Computed values

[r²SCAN] Se5Ta (Cmcm, No. 63): ⟨ε_2^inter⟩ (λ = 800–2500 nm) = 21.0, spectrally averaged (700–1350 nm) volume-normalised absorption of a small nanosphere in water = 6.0 μm² per μm³, spectrally averaged (400–700 nm) volume-normalised absorption of a small nanosphere in water = 17.8 μm² per μm³
[HSE06 + SOC] In0.3125Ga0.6875As0.4375P0.5625/In0.5Al0.5P on GaAs(001): CBO (In0.5Al0.5P relative to In0.3125Ga0.6875As0.4375P0.5625) = 0.124 eV, VBO (In0.3125Ga0.6875As0.4375P0.5625 relative to In0.5Al0.5P) = 0.534 eV, calculated energy gap of In0.3125Ga0.6875As0.4375P0.5625 = 1.54 eV, calculated energy gap of In0.5Al0.5P = 2.20 eV
[r²SCAN] BaIn2La2Se7 (Pbam, No. 55): E_coh = 4.41 eV/atom
[GGA-PBEsol] GaPt2SbZr2 (I-42d, No. 122): E_f = -1.02 eV/atom
[r2SCAN+rVV10] Pnma Cr3C2(001) on I4/mmm Ba4Sb2O(101) (remark: this method failed a lab check: work of separation): interface separation energy = 1.52 J/m2
[r2SCAN+rVV10] Cs2PoI4 (I4/mmm): formation energy relative to the convex hull = 47 meV per atom, E_coh per atom = 2.52 eV/atom, D_calc = 4.56 g/cc, formation energy E_f calculated with spin–orbit coupling (SOC) = -1.123 eV/atom
[rSCAN] CaAs2 (C2/m): density of states N(E) averaged over approximately E_F ± 0.2 eV = 0.245 states/eV per atom
[r2SCAN with HSE06 band edges] Cu2InBSe4 (I-4), Mg on In's site, in the growth that favours it most: formation energy for E_F in the middle of the band gap = -0.14 eV
[r2SCAN+rVV10 with HSE06 band edges] F-43m CdS(111)A on R3m InSe(0001): VBO (CdS relative to InSe) = 0.27 eV, CBO (CdS relative to InSe) = 1.25 eV
[r²SCAN] O3Sn2Zn (P21/m, No. 11): volume = 17.8 Å3/atom
[r²SCAN] GaPdSc2 (P4/mmm, No. 123) (remark: metallic, and in good metals electrons carry most of the heat): bulk-to-shear modulus ratio = 2.29, longitudinal wave velocity = 5.14 km s⁻¹, shear-wave speed c_s = 2.70 km s⁻¹, average speed of sound = 3.02 km s⁻¹, θ_D = 341 K, minimum phonon thermal conductivity = 0.84 W m-1 K-1
[r²SCAN] BiO6Os2 (C2/c, No. 15), 189Os Mössbauer spectrum: Os isomer shift relative to a ¹⁸⁹Ir source = 0.36 mm/s
[r²SCAN] Ga6Pt4Sr (P-6m2, No. 187): abs. cross section per particle volume (small sphere in water, 400–700 nm) = 23 μm²/μm³, abs. cross section per particle volume (small sphere in water, 700–1350 nm) = 3.3 μm²/μm³
[r²SCAN] La2Ni15Al2 (R-3m): saturation magnetic polarisation J_s = 0.26 T, spin polarization of the density of states at the Fermi level = -39 %
[r2SCAN+U] CsV3[BP2O8(OH)2]2·2H2O (C2/m, No. 12): valence band effective density of states N_v at room temperature = 5.6e+20 per cm³, valence-band separation E_v1 − E_v2 within the VBM spin channel = 0.00 eV, energy distance to the opposite-spin VBM = 1.92 eV
[r2SCAN+U shifted to the HSE06 gap] PbNiPdO4 (Imma): refractive index n (λ → ∞) = 3.43, electronic contribution to the dielectric constant = 11.8, n at 589 nm = 3.00, long-wavelength Δn = 0.671, optical birefringence at 589 nm = 1.356, threshold energy for direct absorption of 1 per micrometer = 1.03 eV